Li2HfF6 (P-31m) was studied in r2SCAN+rVV10, where its unit-cell volume equals 96.12 Å³ and its number of formula units Z equals 1. cubic In4PN3 (#215) was studied in PBE, where its unit cell volume equals 147.1 Å³ and its number of atoms in the cell equals 8. Within EAM (force field), tetragonal AuTa (#129) (remark: doubtful: it relaxed to a cell whose proportions differ from the given one's by over 8%) is found to have a unit cell volume (Z = 2) of 70.55 Å³. Within r2SCAN, tetragonal Ni8Fe4Y (#139) is found to have a unit cell volume of 317.5 Å³, a number of formula units Z of 2 and a volume per atom of 12.21 Å³. rhombohedral ordered Ga0.5Al0.5As0.5P0.5 (#160) was studied in r2SCAN, where its unit cell volume (hexagonal axes) equals 259.2 Å³, its number of atoms in the cell equals 12 and its volume per atom equals 21.60 Å³. Within r2SCAN+rVV10, orthorhombic Ag2BaTe2 (#62) is found to have a unit cell volume of 593.8 Å³ and a number of formula units Z of 4. Within PET-MAD-S 1.6 (machine-learned potential), Cd4S2SeTe (P3m1) is found to have a unit cell volume (8 atoms) of 227.6 Å³. TiAlN2 (I-42d) was studied in PBEsol, where its unit cell volume (16 atoms) equals 179.5 Å³. monoclinic Be2TeS (#10) was studied in r2SCAN+D3(BJ), where its unit cell volume equals 155.4 Å³ and its number of formula units Z equals 2. tetragonal ZrCrBa2O6 (#139) was studied in r2SCAN+U, where its volume of the unit cell (Z = 2) equals 266.6 Å³. Within r2SCAN, fcc platinum is found to have a unit cell volume (4 atoms) of 61.18 Å³. tetragonal AuPdYb2Sb2 (#115) was studied in HSE06, where its cell volume (6 atoms) equals 150.9 Å³. Within PBEsol, Pd2In (Pnma) is found to have a cell volume V (12 atoms) of 193.6 Å³. rhombohedral GaIn4As2Sb3 (#160) was studied in LDA, where its unit-cell volume (hexagonal axes) equals 910.0 Å³ and its number of formula units Z equals 3. Within PBEsol+D4, orthorhombic GaIn2BAs4 (#25) is found to have a unit cell volume (8 atoms) of 177.5 Å³. pyrochlore lanthanum hafnate (#227) was studied in r2SCAN, where its unit cell volume (Z = 8) equals 1250 Å³ and its volume per atom equals 14.21 Å³. Within PET-OMAD-S (machine-learned potential), orthorhombic Ge4Sn2S4TeSe (#38) is found to have a volume of the unit cell (24 atoms) of 539.7 Å³ and a volume per atom of 22.49 Å³. orthorhombic BiGaAg6 (#25) was studied in PBE, where its volume of the unit cell equals 158.6 Å³, its number of atoms in the cell equals 8 and its volume per atom equals 19.83 Å³. Within LAK, cubic GaCoMn2 (#216) (remark: doubtful: the run may have ended in a false, metastable or unconverged electronic or spin state) is found to have a unit cell volume of 216.8 Å³ and a number of formula units Z of 4. trigonal SnPb (#156) was studied in PBE, where its unit cell volume (6 atoms) equals 203.0 Å³. Fe5Si (Immm) was studied in r2SCAN, where its conventional cell volume equals 273.8 Å³ and its number of atoms in the cell equals 24. Within SevenNet-0 (machine-learned potential), rhombohedral ScAgGe2O6 (#148) is found to have a conventional cell volume (hexagonal axes) of 425.5 Å³ and a number of atoms in the cell of 30. rhombohedral ZrLa2CaO6 (#148) was studied in r2SCAN, where its conventional cell volume (hexagonal axes, 30 atoms) equals 447.8 Å³. Within r2SCANh, orthorhombic PdNa2H3 (#65) is found to have a unit cell volume of 351.8 Å³ and a number of atoms in the cell of 24. Within r2SCAN, cubic Zn3Ta (#221) is found to have a unit cell volume (Z = 1) of 58.87 Å³. Within PBE, tetragonal ruthenium dioxide (#136) is found to have a unit-cell volume (6 atoms) of 63.77 Å³. Within SevenNet-0 (machine-learned potential), YbPd5 (P6/mmm) is found to have a conventional cell volume of 109.4 Å³ and a number of atoms in the cell of 6. body-centered cubic molybdenum was studied in PBE, where its volume of the conventional unit cell equals 31.82 Å³ and its number of atoms in the cell equals 2. HfZr4Ta2Nb3Al30 (I4mm) was studied in r2SCAN, where its unit cell volume equals 1320 Å³ and its number of formula units Z equals 2. Within r2SCAN, tetragonal PtHf8 (#139) is found to have a cell volume (Z = 2) of 377.1 Å³. Within PBE, triclinic NbHfYO6 (#2) is found to have a unit cell volume (18 atoms) of 218.9 Å³. Within MACE-MPA-0 (machine-learned potential), orthorhombic Zn4Mg4S3O2SeTe2 (#25) is found to have a unit cell volume (16 atoms) of 340.3 Å³.